Simulation summary

Within DFT-r2SCAN, KSeO2Cl (space group P21/m) is found to have an energy above hull of 31 meV/atom, a cohesive energy of 3.36 eV/atom and a density of 2.75 g/cm³.